Q: What does HSE06 give for a vacant oxygen site (Vac_O) in Bi6O20P4Sr [P-1, no. 2] (lattice site 2i, frac. coords [0.32, 0.91, 0.9])?
A: The transition level ε(2+/0) measured from the VBM is 2.63 eV and the transition level ε(2+/0) measured down from the CBM is 2.30 eV.

Q: What does r2SCAN+rVV10 give for amorphous 54.1In2O3·29.4Al2O3·16.5ZnO (remark: a learned potential made the glass)?
A: The κ_min (Cahill-Pohl, 300 K) is 0.97 W/m-K, the high-temperature k_min from the Cahill model is 1.1 W/m-K, the longitudinal acoustic (LA) sound velocity vLA is 5.30 km/s and the transverse sound velocity vt is 2.66 km/s.

Task: estimate the r2SCAN result for ordered In0.5Al0.5P [P-4m2, no. 115] (at 600 kelvin).
Answer: frequency at 50% cumulative lattice thermal conductivity 56 1/cm and frequency at 90% cumulative lattice thermal conductivity 156 1/cm

Task: estimate the HSE06+BSE result for O3ScY [Pnma, no. 62].
Answer: binding energy of the lowest zero-momentum exciton 0.601 eV, optical gap (lowest bright exciton) 5.696 eV, strong optical absorption onset E_onset at 10 μm⁻¹ 5.600 eV, reflectance R at λ = 589 nm 13.15 % and optical constant n at 589 nm 2.138

Task: estimate the HSE06 result for BiO6SbV (110) [C2/c, no. 15] (Bi2O4 termination above VSb, from the bulk band edges).
Answer: surface ionization energy 5.7 eV

Q: What does r2SCAN give for Cu62Y38 amorphous alloy (remark: a learned potential made the glass; this method failed its lab check)?
A: The total thermal conductivity κ at room temperature is 5.70 W/m-K, the electronic thermal conductivity at room temperature is 5.18 W/m-K and the vibrational contribution to the thermal conductivity at room temperature is 0.52 W/m-K.

Q: What does r2SCAN+D3(BJ) give for CaCl4Cs2 [I4/mmm, no. 139]?
A: The highest zone-center phonon frequency of the computed cell is 294.6 1/cm.

Task: estimate the r2SCAN+rVV10 result for bcc lithium(111) on top of hexagonal tungsten diselenide (0001).
Answer: shortest film–substrate distance 2.54 Å and interface dipole barrier -1.19 eV

Task: estimate the HSE06 result for Ag2HgSiS4 [I-42m].
Answer: computed Eg^dir 1.69 eV

Q: What does r2SCAN give for BaGaGe (10-10) [P63/mmc, no. 194] (0.5 Ba (out of 2 Ba) termination above Ga (out of GaGe), Ge (out of GaGe), 1.5 Ba (out of 2 Ba) and GaGe)?
A: The out-of-plane displacement of outer barium atoms (positive away from the slab centre) is 0.09 Å.

Task: estimate the vdW-DF-cx result for WMo3S4Se2Te2 [P3m1] (P3m1 order with 4% unlike pairs).
Answer: computed VBM–CBM gap 0.0 eV

Task: estimate the r2SCAN result for CaHfAsP [R3m].
Answer: average QTAIM charge of Ca 1.42 e, average QTAIM charge of Hf 1.94 e, average QTAIM charge of As -1.62 e and average QTAIM charge of P -1.73 e

Task: estimate the r2SCAN result for Ni9ScY2 [R-3m, no. 166].
Answer: near-Fermi-level density of states (DOS, window half-width ≈ 0.4 eV) 0.801 states/eV per atom, spin polarization near the Fermi level -29.27 % and largest atomic spin magnetic moment 0.319 μB

Task: estimate the DD-RSH-CAM result for Mg on La's site in orthorhombic LaGaO3 [Pnma].
Answer: transition level ε(+/-) measured from the VBM 1.67 eV and transition level ε(+/-) measured down from the CBM 4.80 eV

Task: estimate the r2SCAN result for Ba2MgN4Re [P21/m, no. 11].
Answer: partial DOS of Ba 5d states at EF per eV and Ba atom 0.55, partial DOS of Re 5d states at EF per eV and Re atom 1.17 and partial DOS of N 2p states at EF per eV and N atom 0.22

Task: estimate the r2SCAN result for CGe2Ru2Sr2 [C2/m, no. 12].
Answer: partial DOS of Sr 4d states at EF per eV and Sr atom 0.24, partial DOS of Ru 4d states at EF per eV and Ru atom 0.44, partial DOS of Ge 4s states at EF per eV and Ge atom 0.029, partial DOS of Ge 4p states at EF per eV and Ge atom 0.24 and partial DOS of C 2p states at EF per eV and C atom 0.14